crystal	symmetry	expt.	theory	result
spinel CdIn2O4	Fd-3m, cubic	a = 9.115 Å (spinel)	RPBE	lattice constant a 9.409 Å
PdTe	Fm-3m, cubic	-	DFT (r2SCAN)	reflectance (450 nm) 39 %; reflectance (550 nm) 87 %; reflectance (633 nm) 91 %; reflectance (650 nm) 92 %
CrRuRh2	Pmm2, orthorhombic	-	DFT (r2SCAN)	elastic constant (C11) 459 GPa; elastic constant (C12) 128 GPa; elastic constant (C13) 150 GPa; elastic constant (C22) 482 GPa; elastic constant (C23) 141 GPa; elastic constant (C33) 451 GPa
K2SeBr6	P4/mnc	-	r²SCAN+rVV10	calculated least direct gap 2.26 eV